Calculations on LaIrAl2 in Cmcm with DFT (r2SCAN) yield a unscreened plasma energy of free electrons of 3.70 eV, a least unscreened plasma energy over polarisations of 3.18 eV, a lowest plasmon of 14.39 eV, a plasmonic quality −ε1/ε2 at 633 nm of 0.11, a sunlight absorbed by an opaque piece of 44 % and a daylight through a 10 nm film of 31 %.

With DFT (r2SCAN), we obtain for PdAu$_{4}$Zn in No. 12 a unscreened plasma energy of free electrons of 7.45 eV, a least unscreened plasma energy over polarisations of 7.22 eV, a plasmonic quality −ε1/ε2 at 633 nm of 0.79, a sunlight absorbed by an opaque piece of 28 %, a daylight through a 10 nm film of 37 % and a width of hyperbolic range of 0.00 eV.

Calculations on Ba$_{2}$Pt$_{3}$AuSn$_{4}$ in No. 115 with DFT (r2SCAN) yield a unscreened plasma energy of free electrons of 4.24 eV, a least unscreened plasma energy over polarisations of 3.15 eV, a lowest plasmon of 11.39 eV, a plasmonic quality −ε1/ε2 at 633 nm of 0.70, a sunlight absorbed by an opaque piece of 38 % and a daylight through a 10 nm film of 35 %.

With DFT (r2SCAN), we obtain for YMg$_{2}$Al in No. 216 a unscreened plasma energy of free electrons of 3.42 eV, a lowest plasmon of 12.54 eV, a sunlight absorbed by an opaque piece of 39 %, a daylight through a 10 nm film of 17 % and a mean interband ε2 from 800 to 2500 nm of 46.

Calculations on CsHgBr$_{3}$ in No. 221 with r2SCAN+rVV10 yield a unscreened plasma energy of free electrons of 1.40 eV, a lowest plasmon of 0.60 eV, an interband onset of 1.11 eV, a width of clear window above plasmon of 0.52 eV, a sunlight absorbed by an opaque piece of 84 % and a daylight through a 10 nm film of 81 %.

Calculations on LaNi4Sn in Cmmm with DFT (r2SCAN) yield a unscreened plasma energy of free electrons of 4.13 eV, a least unscreened plasma energy over polarisations of 3.67 eV, a lowest plasmon of 14.04 eV, a plasmonic quality −ε1/ε2 at 633 nm of 0.52, a sunlight absorbed by an opaque piece of 36 % and a daylight through a 10 nm film of 30 %.

With DFT (r2SCAN), we obtain for La$_{2}$MgSnN in No. 123 a unscreened plasma energy of free electrons of 3.52 eV, a least unscreened plasma energy over polarisations of 3.39 eV, a lowest plasmon of 10.17 eV, a sunlight absorbed by an opaque piece of 55 %, a daylight through a 10 nm film of 32 % and a width of hyperbolic range of 0.00 eV.

With DFT (r2SCAN), we obtain for LaPd$_{2}$ZnGa in No. 119 a unscreened plasma energy of free electrons of 5.46 eV, a least unscreened plasma energy over polarisations of 3.85 eV, a lowest plasmon of 12.33 eV, a plasmonic quality −ε1/ε2 at 633 nm of 0.82, a sunlight absorbed by an opaque piece of 33 % and a daylight through a 10 nm film of 38 %.